DFT results

At the optB88-vdW level, Pb2Si4C3Ge3 (P3m1, #156) shows a cell volume of 215.2 Å³, a number of formula units Z of 1 and a volume per atom of 17.93 Å³.